At the r2SCAN meta-GGA level, Ba<sub>7</sub>Ir<sub>12</sub>B<sub>12</sub> (R-3m) shows a unit cell volume (hexagonal axes, Z = 3) of 1707 Å³.

At the r2SCAN+rVV10 level, TaPb7S2 (P-6m2) shows a unit cell volume (Z = 1) of 267.7 Å³.

At the HSE06 hybrid DFT level, Sc<sub>5</sub>Sb<sub>4</sub>Se (I4/m) shows a unit cell volume (20 atoms) of 484.4 Å³ and a volume per atom of 24.22 Å³.

At the HSE06 hybrid DFT level, Ag2AlInSe4 (C2) shows a unit cell volume of 423.4 Å³ and a number of formula units Z of 2.

At the PBE+U level, Pd<sub>2</sub>CoF<sub>6</sub> (P4<sub>2</sub>/mnm) shows a unit cell volume (Z = 2) of 246.8 Å³ and a volume per atom of 13.71 Å³.

At the DFT (PBEsol) level, ScWN3 (Pmc21) shows a unit cell volume (Z = 2) of 116.7 Å³.

According to r2SCAN meta-GGA, IrSn<sub>2</sub> (Fm-3m) has a unit cell volume of 258.3 Å³ and a number of formula units Z of 4.

According to HSE06 hybrid DFT, Mg<sub>8</sub>H<sub>15</sub>F (Cm) has a unit cell volume (Z = 2) of 747.4 Å³ and a volume per atom of 15.57 Å³.

According to DFT (PBE), TiTaRu2 (Fm-3m) has a unit cell volume of 245.0 Å³ and a number of atoms in the cell of 16.

According to HSE06 hybrid DFT, TlGa<sub>2</sub> (I4/mmm) (remark: doubtful: it relaxed to a cell whose proportions differ from the given one's by over 8%) has a unit cell volume (6 atoms) of 136.5 Å³.

At the rigid-ion Morse (force field) level, TiGeO4 (Cmmm) shows a unit cell volume (12 atoms) of 119.1 Å³.

According to DFT (PBEsol), V5CrC4 (Cm) has a unit cell volume (Z = 2) of 189.1 Å³ and a volume per atom of 9.454 Å³.

According to r2SCAN meta-GGA, Cu<sub>2</sub>CdSnSe<sub>2</sub>S<sub>2</sub> (C2) has a unit cell volume of 365.0 Å³ and a number of formula units Z of 2.

At the DFT-LDA level, InSbSeTe2 (P21/m) shows a unit cell volume (10 atoms) of 287.8 Å³ and a volume per atom of 28.78 Å³.

According to DFT (PBEsol), Cu<sub>2</sub>O<sub>3</sub> (Fdd2) has a unit cell volume (Z = 8) of 389.1 Å³.

According to DFT (PBEsol), Sr<sub>2</sub>NbRuO<sub>6</sub> (I4/m) has a unit cell volume of 246.9 Å³ and a number of atoms in the cell of 20.